First-principles data

Compound & Symmetry & Theory & Unit cell volume [Å³] & Number of formula units Z \\
\hline
trigonal Hg5 S3 Se3 Zn1 & P3m1 & N12 & 317.5 & 1 \\